Calculated properties

We ran PBEsol on barium monosilicide (BaSi) (Cmcm) and found that its cell volume V is 243.7 Å³ and its number of atoms in the cell is 8.

We ran r2SCAN+rVV10 on tantalum trisulfide (TaS3) (C2/m) and found that its cell volume (48 atoms) is 942.2 Å³ and its volume per atom is 19.63 Å³.

We ran r2SCAN+D3 on TiCoSn (F-43m) and found that its volume of the conventional unit cell (Z = 4) is 205.6 Å³ and its volume per atom is 17.13 Å³.

When In4Al2NAs5 (Pm) is calculated with PBEsol, the cell volume V (12 atoms) is 286.4 Å³.

When SrZnIn (C2/m) is calculated with r2SCAN, the volume of the conventional unit cell (12 atoms) is 318.6 Å³ and the volume per atom is 26.55 Å³.

When La2Fe3AuSi4 (P-4m2) is calculated with r2SCAN (remark: not the ground state; doubtful), the unit cell volume (10 atoms) is 178.2 Å³ and the volume per atom is 17.82 Å³.

We ran r2SCAN on BaGd2Se6 (Immm) and found that its unit cell volume (Z = 2) is 513.2 Å³ and its volume per atom is 28.51 Å³.

We ran rev-vdW-DF2 on TaMoS4 (P-6m2) and found that its unit cell volume is 111.6 Å³ and its number of formula units Z is 1.